First-principles data

Crystal	Space group	Method	Result
orthorhombic Sb2Se3	Pnma	DFT-r2SCAN	unit cell volume 585.0 Å³; number of atoms in the cell 20
Cl₂Te	#5	r2SCAN+D4	unit cell volume (6 atoms) 187.6 Å³; volume per atom 31.27 Å³
Fe₃Li₂NaO₆	#12	DFT-r2SCAN	unit cell volume (Z = 2) 231.8 Å³; volume per atom 9.659 Å³
rutile VO2	P42/mnm	DFT-PBE	unit cell volume (Z = 2) 59.84 Å³